First-principles data

orthorhombic Co4PdNi (Amm2, no. 38), (010) surface plane, t_film = 5.1 Å by PBEsol+DMFT => largest local d moment surviving at long times in the paramagnet 1.755 Bohr magnetons, largest instantaneous d-electron local moment 1.932 Bohr magnetons
La2Ag3Ga (Cm) by GGA-PBEsol => volume 22.9 Å³ per atom
Mg(VO)2(PO4)2 (P21/c), temperature: 300 by Boltzmann equation in PET-OMat, on a structure that the potential relaxed and DFT didn't (remark: without scattering by spins) => BTE-calculated LTC along the b axis at 300 K using a machine-learning force field (MLFF) 4.01 W/(m·K), c-axis κ_lat at 300 K from Boltzmann transport with a machine-learned force field 3.18 W/(m·K)
tetragonal Nb4AlSn (I422, no. 97) by MS1 => density of states within about 0.2 eV of the Fermi energy 0.839 states/eV per atom